We ran r2SCAN on La3Rh7As4 (C2/m) and found that its plasma frequency is 2.36 eV, its rms Fermi velocity is 2.47 ×10⁵ m/s, its resistivity times mean free path is 23.5 ×10⁻¹⁶ Ω m², its lowest plasma frequency is 2.17 eV, its highest plasma frequency is 2.63 eV and its resistivity times mean free path along best axis is 18.7 ×10⁻¹⁶ Ω m². We ran r2SCAN on Nb4SbS8 (P6_3/mmc) and found that its plasma frequency is 1.96 eV, its rms Fermi velocity is 3.30 ×10⁵ m/s, its resistivity times mean free path is 43.8 ×10⁻¹⁶ Ω m², its lowest plasma frequency is 0.61 eV, its highest plasma frequency is 2.36 eV and its resistivity times mean free path along best axis is 30.2 ×10⁻¹⁶ Ω m². We ran r2SCAN on La6Mg2Ag (C2/m) and found that its plasma frequency is 2.23 eV, its rms Fermi velocity is 2.43 ×10⁵ m/s, its resistivity times mean free path is 25.9 ×10⁻¹⁶ Ω m², its lowest plasma frequency is 2.02 eV, its highest plasma frequency is 2.46 eV and its resistivity times mean free path along best axis is 22.3 ×10⁻¹⁶ Ω m². We ran r2SCAN on Mg2CuGa3 (Pmm2) and found that its plasma frequency is 7.38 eV, its rms Fermi velocity is 11.2 ×10⁵ m/s, its resistivity times mean free path is 10.9 ×10⁻¹⁶ Ω m², its lowest plasma frequency is 5.46 eV, its highest plasma frequency is 9.82 eV and its resistivity times mean free path along best axis is 7.09 ×10⁻¹⁶ Ω m². We ran r2SCAN on Sc2CoPtC (P4/mmm) and found that its plasma frequency is 4.29 eV, its rms Fermi velocity is 4.94 ×10⁵ m/s, its resistivity times mean free path is 14.0 ×10⁻¹⁶ Ω m², its lowest plasma frequency is 3.31 eV, its highest plasma frequency is 5.78 eV and its resistivity times mean free path along best axis is 8.14 ×10⁻¹⁶ Ω m². We ran r2SCAN on Ta5B2As (I4/mcm) and found that its plasma frequency is 3.29 eV, its rms Fermi velocity is 5.30 ×10⁵ m/s, its resistivity times mean free path is 26.6 ×10⁻¹⁶ Ω m², its lowest plasma frequency is 3.25 eV, its highest plasma frequency is 3.37 eV and its resistivity times mean free path along best axis is 25.6 ×10⁻¹⁶ Ω m². When Sc2MgZrN (P4/mmm) is calculated with r2SCAN, the plasma frequency is 3.06 eV, the rms Fermi velocity is 3.98 ×10⁵ m/s, the resistivity times mean free path is 21.2 ×10⁻¹⁶ Ω m², the lowest plasma frequency is 2.69 eV, the highest plasma frequency is 3.69 eV and the resistivity times mean free path along best axis is 14.9 ×10⁻¹⁶ Ω m². When CaPd6Ag6 (Immm) is calculated with r2SCAN, the plasma frequency is 4.77 eV, the rms Fermi velocity is 6.78 ×10⁵ m/s, the resistivity times mean free path is 15.4 ×10⁻¹⁶ Ω m², the lowest plasma frequency is 4.52 eV, the highest plasma frequency is 4.98 eV and the resistivity times mean free path along best axis is 13.7 ×10⁻¹⁶ Ω m². When Ag4Au5 (I4/mmm) is calculated with r2SCAN, the plasma frequency is 8.25 eV, the rms Fermi velocity is 13.1 ×10⁵ m/s, the resistivity times mean free path is 9.67 ×10⁻¹⁶ Ω m², the lowest plasma frequency is 7.96 eV, the highest plasma frequency is 8.80 eV and the resistivity times mean free path along best axis is 8.30 ×10⁻¹⁶ Ω m². When Ti6MnGa2 (P-62m) is calculated with r2SCAN, the plasma frequency is 1.46 eV, the rms Fermi velocity is 1.16 ×10⁵ m/s, the resistivity times mean free path is 29.0 ×10⁻¹⁶ Ω m², the lowest plasma frequency is 1.25 eV, the highest plasma frequency is 1.81 eV and the resistivity times mean free path along best axis is 21.2 ×10⁻¹⁶ Ω m². When Zr2Mn2Si2C (C2/m) is calculated with r2SCAN, the plasma frequency is 2.30 eV, the rms Fermi velocity is 2.49 ×10⁵ m/s, the resistivity times mean free path is 25.4 ×10⁻¹⁶ Ω m², the lowest plasma frequency is 1.88 eV, the highest plasma frequency is 2.55 eV and the resistivity times mean free path along best axis is 22.2 ×10⁻¹⁶ Ω m². When Sr2Pt3Zn4Sn (P-4m2) is calculated with r2SCAN, the plasma frequency is 4.47 eV, the rms Fermi velocity is 7.19 ×10⁵ m/s, the resistivity times mean free path is 18.6 ×10⁻¹⁶ Ω m², the lowest plasma frequency is 2.81 eV, the highest plasma frequency is 5.11 eV and the resistivity times mean free path along best axis is 14.3 ×10⁻¹⁶ Ω m².